Y2VGa6 (space group P-3m1) / r2SCAN + SOC / magnetocrystalline anisotropy K: 0.13 MJ/m³ / magnetic anisotropy ΔE: 0.13 meV per magnetic atom
VNi4Pt (space group P21/m) / r2SCAN + SOC / magnetocrystalline anisotropy K: 1.19 MJ/m³ / magnetic anisotropy ΔE: 0.26 meV per magnetic atom / hardness parameter κ: 5.53 / upper bound on (BH)_max: 10 kJ/m³ / spin magnetisation: 0.22 T
CrSn2F6 (space group P-1) / r2SCAN + SOC / magnetocrystalline anisotropy K: 0.44 MJ/m³ / magnetic anisotropy ΔE: 0.38 meV per magnetic atom
ZrMnAu6 (space group C2/m) / r2SCAN + SOC / magnetocrystalline anisotropy K: 0.18 MJ/m³ / magnetic anisotropy ΔE: 0.16 meV per magnetic atom / μ₀H_K: 1.2 T / hardness parameter κ: 1.27 / upper bound on (BH)_max: 27 kJ/m³ / spin magnetisation: 0.37 T
MnFePd14 (space group P4/mmm) / r2SCAN + SOC / magnetocrystalline anisotropy K: -0.47 MJ/m³ / magnetic anisotropy ΔE: -0.35 meV per magnetic atom / spin magnetisation: 0.59 T
CrIrPt2 (space group P4/mmm) / r2SCAN + SOC / magnetocrystalline anisotropy K: 10.5 MJ/m³ / magnetic anisotropy ΔE: 3.8 meV per magnetic atom / μ₀H_K: 51 T / hardness parameter κ: 6.99 / upper bound on (BH)_max: 54 kJ/m³ / spin magnetisation: 0.52 T
Ni2Rh4Cu3 (space group C2/m) / r2SCAN + SOC / magnetocrystalline anisotropy K: 0.34 MJ/m³ / magnetic anisotropy ΔE: 0.040 meV per magnetic atom / μ₀H_K: 1.5 T / hardness parameter κ: 1.15 / upper bound on (BH)_max: 64 kJ/m³ / spin magnetisation: 0.57 T
auerbakhite (Tl2MnAs2S5) / r2SCAN + SOC / magnetocrystalline anisotropy K: 0.045 MJ/m³ / magnetic anisotropy ΔE: 0.070 meV per magnetic atom
FeIr (space group C2/m) / r2SCAN + SOC / magnetocrystalline anisotropy K: 11.0 MJ/m³ / magnetic anisotropy ΔE: 1.8 meV per magnetic atom
La12Co6Ni (space group Im-3) / r2SCAN + SOC / magnetocrystalline anisotropy K: 0.058 MJ/m³ / magnetic anisotropy ΔE: 0.031 meV per magnetic atom
ScW2Fe9 (space group R-3m) / r2SCAN + SOC / magnetocrystalline anisotropy K: -3.32 MJ/m³ / magnetic anisotropy ΔE: -0.36 meV per magnetic atom / spin magnetisation: 1.48 T
Co4Ni15Pd (space group P4/mmm) / r2SCAN + SOC / magnetocrystalline anisotropy K: -1.13 MJ/m³ / magnetic anisotropy ΔE: -0.081 meV per magnetic atom / spin magnetisation: 1.04 T
Zr3Fe (space group Immm) / r2SCAN + SOC / magnetocrystalline anisotropy K: 0.21 MJ/m³ / magnetic anisotropy ΔE: 0.11 meV per magnetic atom
Ge2VSe4 (space group R-3m) / r2SCAN + SOC / magnetocrystalline anisotropy K: 0.083 MJ/m³ / magnetic anisotropy ΔE: 0.080 meV per magnetic atom
Cr3PdB3 (space group Cmcm) / r2SCAN + SOC / magnetocrystalline anisotropy K: 1.05 MJ/m³ / magnetic anisotropy ΔE: 0.15 meV per magnetic atom
MoCrP (space group Pnma) / r2SCAN + SOC / magnetocrystalline anisotropy K: 1.46 MJ/m³ / magnetic anisotropy ΔE: 0.35 meV per magnetic atom
ZnCrP2O7 (space group P-1) / r2SCAN + SOC / magnetocrystalline anisotropy K: 0.47 MJ/m³ / magnetic anisotropy ΔE: 0.37 meV per magnetic atom
CrCo2Ni (space group R-3m) / r2SCAN + SOC / magnetocrystalline anisotropy K: 0.50 MJ/m³ / magnetic anisotropy ΔE: 0.046 meV per magnetic atom
Fe7B3 (space group P63mc) / r2SCAN + SOC / magnetocrystalline anisotropy K: -1.65 MJ/m³ / magnetic anisotropy ΔE: -0.14 meV per magnetic atom / spin magnetisation: 1.96 T
Y2ZrCo9 (space group R-3m) / r2SCAN + SOC / magnetocrystalline anisotropy K: 1.67 MJ/m³ / magnetic anisotropy ΔE: 0.20 meV per magnetic atom / μ₀H_K: 5.2 T / hardness parameter κ: 1.80 / upper bound on (BH)_max: 128 kJ/m³ / spin magnetisation: 0.80 T
Mn3Pd3Pt2 (space group Cmmm) / r2SCAN + SOC / magnetocrystalline anisotropy K: 1.90 MJ/m³ / magnetic anisotropy ΔE: 0.47 meV per magnetic atom / μ₀H_K: 11 T / hardness parameter κ: 3.70 / upper bound on (BH)_max: 35 kJ/m³ / spin magnetisation: 0.42 T
MnRh3 (space group Cmmm) / r2SCAN + SOC / magnetocrystalline anisotropy K: 0.047 MJ/m³
LaMg2Ni9 (space group R-3m) / r2SCAN + SOC / magnetocrystalline anisotropy K: -0.035 MJ/m³ / magnetic anisotropy ΔE: -0.0039 meV per magnetic atom / spin magnetisation: 0.23 T
Ni2Rh3Ir2 (space group P-1) / r2SCAN + SOC / magnetocrystalline anisotropy K: 1.60 MJ/m³ / magnetic anisotropy ΔE: 0.46 meV per magnetic atom / μ₀H_K: 16 T / hardness parameter κ: 5.60 / spin magnetisation: 0.25 T